Simulation summary

compound & space group & system & functional & result \\
\hline
BaNiNpO6 & No. 5 & - & r2SCAN+U & Ni–O nearest-neighbor distance 1.89 Å; Np–O nearest-neighbor distance 1.95 Å; Ba–O nearest-neighbor distance 2.65 Å \\
AuGeTe & No. 31 & - & r2SCAN+rVV10 & stiffness coefficient c11 117 GPa; stiffness coefficient c12 20.6 GPa; stiffness coefficient c13 45.7 GPa; stiffness coefficient c22 34.9 GPa; stiffness coefficient c23 24.3 GPa; stiffness coefficient c33 65.9 GPa \\
Ba2HfTe4 & No. 55 & temperature: 900, bands: hse06, carriers: electrons, doping: 19 & strained cells' levels (r2SCAN, without spin-orbit coupling) & deformation potential constant E_1 for electrons 1.9 eV \\
PrPmO2(O2) & No. 8 & - & r²SCAN & electron band mass 0.93 m0 \\
RbLi2AsS4 & No. 121 & - & r²SCAN & valence-band separation E_v1 − E_v2 0.00 eV \\
KCaBe2(BO3)2F & No. 163 & mobile electrons & HSE06+SOC & thermoelectric power at 900 K and a carrier density of 1e+18 cm⁻³ -568 μV/K; thermoelectric power at 900 K and a carrier density of 1e+19 cm⁻³ -371 μV/K; thermoelectric power at 900 K and a carrier density of 1e+20 cm⁻³ -185 μV/K \\
Zr5Pb3Ge & P63/mcm & - & r²SCAN & G-modulus 70 GPa; modulus of elasticity 172 GPa \\
C6H15ClN2O & P21 & - & r2SCAN+rVV10 & mean Bader basin volume V_Bader of C 7.8 Å^3; mean Bader basin volume V_Bader of H 5.6 Å^3; mean Bader basin volume V_Bader of O 16.5 Å^3; mean Bader basin volume V_Bader of N 14.4 Å^3; mean Bader basin volume V_Bader of Cl 32.6 Å^3 \\